First-principles data

We ran PBEsol+DMFT at 600 K with no U on the anions, paramagnetic, at long wavelengths on distorted infinite-layer CaFeO2 and found that its long-wavelength refractive index from DMFT is 2.252.

We ran r2SCAN+DMFT at 600 K with no U on the anions, paramagnetic, at long wavelengths on fresnoite-type Rb2V3O8 and found that its long-wavelength refractive index from DMFT is 2.019.

When FeV2O6 (space group C2/c, #15) is calculated with PBEsol+DMFT at 600 K with no U on the anions, paramagnetic, at long wavelengths, the long-wavelength refractive index from DMFT is 2.416.

When CoIr2S4 (space group Fd-3m, #227) (double counting: following, bands: r2scan, kelvin: 600, wavelength: 633) is calculated with r2SCAN+DMFT at 600 K with no U on the anions, paramagnetic, at long wavelengths, the long-wavelength refractive index from DMFT is 3.60.